At the r²SCAN+rVV10 level, V3PdSb3 (C2/m) shows a cell volume per atom of 19.1 Å³ per atom.
At the HSE06+SOC level, Ag1 Cu1 Ga2 Se4 (I-4) shows an a-axis electrical conductivity per relaxation time σ/τ of the undoped material at 900 K of 0.0018 ×10¹⁸ per Ω m s and an intrinsic c-axis conductivity normalised by the relaxation time τ at 900 K of 0.0019 ×10¹⁸ per Ω m s.
At the r²SCAN+SOC level, Br4 S1 Ta1 Tl1 (C2) shows a hole-band spin splitting of 21 meV, a magnitude of the conduction-band spin splitting of 0.00 meV and a SOC-induced spin-splitting parameter α (conduction band) of 0.08 eV Å.
According to PBE0, La at the Hf position paired with Sr at the Hf position in ordered Hf0.5Zr0.5O2 (Pc) (an ordered alloy) (remark: the host may rearrange around La_Hf–Sr_Hf(+2); the host may rearrange around La_Hf–Sr_Hf(+1)) has a double donor level (+2/+1) above Ev of 0.84 eV.